DFT results

We ran r²SCAN+rVV10 on ordered Mg0.5Zn0.5Te (P3m1, #156) and found that its mean electron effective mass is 0.15 electron masses.

When FrNiO2 (C2/m, #12) is calculated with r²SCAN+U, the distance to the next valence band of its spin is 0.06 eV.

When Ba4Ta2O9(0001) with an Ag(100) overlayer is calculated with r²SCAN+rVV10, the shortest distance across is 3.23 Å and the interface dipole is 0.87 eV.

When Co2VTe6 (C2/m, #12) is calculated with r²SCAN+rVV10, the field gradient Vzz (Co) is 1.55 ×10²¹ V/m², the field gradient's asymmetry (Co) is 0.39, the quadrupole coupling size (Co) is 15.7 MHz, the highest NQR line (Co) is 3.32 MHz, the field gradient Vzz (V) is -2.97 ×10²¹ V/m² and the field gradient's asymmetry (V) is 0.86.

We ran r²SCAN+rVV10 on Nb3I7Br (Cm, #8) and found that its electron mass within layers is 3.0 m_e, its electron density of states mass is 6.2 m_e, its effective density of conduction states at 300 K is 3.9e+20 per cm³, its distance to the next conduction band of its spin is 0.14 eV, its hole mass is 2.3 m_e and its hole mass within layers is 1.5 m_e.

We ran MS2 on gamma-lithium aluminate and found that its theoretical band gap is 5.14 eV.

When Be2Cd3STe4 (Imm2, #44) is calculated with DFT-PBEsol (remark: doubtful), the static dielectric constant is 11.3.

When amorphous Al0.6Ga0.4O1.5 on monolayer MoS2 is calculated with r²SCAN with hybrid band edges (remark: a learned potential made the glass; this method failed its lab check), the electron barrier is 1.275 eV and the hole barrier is 2.723 eV.

We ran r²SCAN+U on Bi3Mn2O7 (P21, #4) and found that its net magnetic moment is 0.00 μB per atom.

When a vacancy of Ge next to interstitial F in zinc-blende SiGe (F-43m) (an ordered alloy) is calculated with DFT-HSE06 (remark: v_Ge–F_i can rearrange into a lower defect), the net spin moment (charge -1) is 2 μB and the net spin moment (charge -2) is 1 μB.

When Ba3CdIrO6 (R-3c, #167) is calculated with DFT-r2SCAN, the other spins edge below the valence band top is 0.18 eV and the other spins edge above the conduction band bottom is 1.82 eV.

We ran DFT-r2SCAN on TiRh5 (Cmmm, #65) and found that its states at the Fermi level per eV per atom of its element (Ti 3d) is 0.56 and its states at the Fermi level per eV per atom of its element (Rh 4d) is 1.04.